Task: estimate the r²SCAN+rVV10, against HSE06's band edges result for Ni on Cu's site in CuGaTeSe [I212121].
Answer: trap depth of the deepest defect level, relative to the nearest band edge 0.38 eV, donor ionisation energy (EC − ED) 0.84 eV, acceptor ionization energy ΔEA from the valence band edge 1.06 eV, classical barrier for nonradiative carrier capture 1.44 eV and acceptor-related photoluminescence band maximum ħω_max 0.75 eV

Task: estimate the r2SCAN result for Yb₂RuOsO₆ [C2/m].
Answer: density of states at the Fermi level with spin-orbit coupling 0.84 per eV per atom

Q: What does HSE06 give for Pb₂BiFeO₆ [C2/m]?
A: The maximum absolute site-projected moment within Fe spheres is 3.98 Bohr magnetons.

Q: What does r²SCAN+rVV10 give for Li(NH₃)₂Cl [C2/c]?
A: The minimum N–H interatomic distance is 1.01 Å, the minimum Li–N interatomic distance is 2.06 Å and the minimum Li–Cl interatomic distance is 2.38 Å.